Calculated properties

GGA-PBEsol gives oxygen-site hydrogen (site 1 of 2) in silica [P6_322, No. 182] (substituted fraction x = 1/24) a ΔE_sub of 6.64 eV.
GGA-PBEsol gives fluorine-site sulfur (site 2 of 3) in Pd2F5 [P-1, No. 2] (substituted fraction x = 1/20) a ΔE_sub of 1.74 eV.
MACE-MPA-0 (machine-learned potential) gives carbon-site oxygen (site 2 of 2) in Zr5C4N [C2/m, No. 12] (substituted fraction x = 1/12) a ΔE_sub of -4.14 eV.
TM predicts that nitrogen-site phosphorus (site 4 of 4) in In2Ga3AlN6 [R3, No. 146] (substituted fraction x = 1/12) (remark: doubtful: it includes the strain energy of another functional's geometry) has a ΔE_sub of 1.24 eV.
r²SCAN predicts that oxygen-site selenium in SrRu2O6 [P-31m, No. 162] (substituted fraction x = 1/18) (remark: doubtful: the cells may differ in a second way, such as a distortion that only some of them made, so their differences needn't come from the stated change) has a ΔE_sub of 2.41 eV.
r²SCAN gives silver-site gold (site 6 of 6) in Ag2Cu [P3m1, No. 156] (substituted fraction x = 1/24) a ΔE_sub of -0.31 eV.
mBEEF predicts that bismuth-site calcium in GeBi2Te4 [R-3m, No. 166] (substituted fraction x = 1/8) (remark: doubtful: it includes the strain energy of another functional's geometry) has a ΔE_sub of -2.35 eV.
BEEF-vdW gives gallium-site bismuth in wurtzite gallium arsenide [P6_3mc, No. 186] (substituted fraction x = 1/18) (remark: doubtful: it includes the strain energy of another functional's geometry) a ΔE_sub of 1.93 eV.
SevenNet-l3i5 (machine-learned potential) predicts that sodium-site cadmium in sodium hexatitanate [C2/m, No. 12] (substituted fraction x = 1/4) has a ΔE_sub of 2.57 eV.
PET-OMat-S (machine-learned potential) predicts that Se substituting for Te (3-fold site) in Cs2BaCd2Te4 [P-1] (1 in 12) has a ΔE_sub of -0.23 eV.
r²SCAN+SOC predicts that tin-site antimony in Ni3Sn [P6_3/mmc, No. 194] (substituted fraction x = 1/6) (remark: doubtful: it includes the strain energy of another functional's geometry) has a ΔE_sub of 0.12 eV.
r²SCAN gives carbon-site phosphorus (site 1 of 6) in TiHf4NbC6 [P3m1, No. 156] (substituted fraction x = 1/24) (remark: doubtful) a ΔE_sub of 0.96 eV.